Calculated properties

orthorhombic Fr2Li2HfTe4 (C222) by r2SCAN => r2SCAN band gap before spin-orbit correction 2.24 eV
4H-PbI2 (P63mc) by r²SCAN+rVV10 and r²SCAN => largest thickness-shear coupling k² 0.4 %, maximum e_31,f of a clamped film 0.07 C/m2, largest energy harvesting figure of merit e_31,f²/ε 0.04 GPa
Hf3S4 (Cmmm) by r2SCAN => compression modulus 113 GPa
Mg6In12Ga (R-3) by r2SCAN => magnesium electric field gradient (V_zz) 0.71 ×10²¹ V/m², EFG asymmetry (Mg) 0.08, absolute value of eQV_zz/h at the magnesium nucleus 3.44 MHz, highest Mg NQR frequency 1.03 MHz, gallium electric field gradient (V_zz) 5.99 ×10²¹ V/m², EFG asymmetry (Ga) 0.00
triclinic V5W3O20 (P-1) by r²SCAN+U => DOS effective mass m_d* of the conduction band 14 m0, N_C (300 K) 1.4e+21 cm⁻³, energy separation to the next conduction band of the same spin 0.00 eV, opposite-spin CB edge relative to the overall CB minimum 0.03 eV, hole effective mass 4.9 m0, valence band DOS mass 2.6 m0
Pb7S5Se2 (R-3m) by PBEsol => lowest zone-center optical phonon frequency (negative if imaginary) 25.80 cm-1
orthorhombic Sc2Co2Ge (Immm) by r2SCAN => volume-normalised absorption cross-section of a small spherical particle in water over 400–700 nm 15 μm²/μm³, volume-normalised absorption cross-section of a small spherical particle in water over 700–1350 nm 5.0 μm²/μm³
SnGe4Si (Imm2) by r2SCAN => lowest zone-center optical phonon frequency (negative if imaginary) 64.73 cm-1
Bi3TaO7 (P-1), electrons by HSE06+SOC => maximum power factor divided by relaxation time at 300 K 15 ×10¹⁰ W/(m K² s), maximum power factor divided by relaxation time at 600 K 16 ×10¹⁰ W/(m K² s), maximum power factor divided by relaxation time at 900 K 15 ×10¹⁰ W/(m K² s)
wurtzite GaAs by r²SCAN+SOC (remark: The undoped crystal's own electrons and holes change the coefficient by 10 μV/K or more up to 10¹⁸ per cm³ at 900 K, and the second set's often at heavier doping and lower temperature too. Those values hang on the gap, and on giving electrons and holes the same relaxation time. r2SCAN usually makes a gap too narrow. HSE06 gives these bands a gap of 1.23 eV) => thermopower S (undoped, T = 600 K) -590 μV K⁻¹, thermopower S (undoped, T = 900 K) -421 μV K⁻¹
triclinic MgMn2GaO6 (P1), calculated at 600 K by r²SCAN+U => heat-carrier mean free path (median) 19 nm, v_median of heat-carrying phonons 4.1 km s⁻¹, median lifetime of heat-carrying phonons 3.8 ps
rhombohedral ordered Mg0.2Zn0.8Se0.4Te0.6 (R3m) by r2SCAN (remark: without LO-TO splitting) => highest-frequency Γ mode without LO–TO splitting 279 cm-1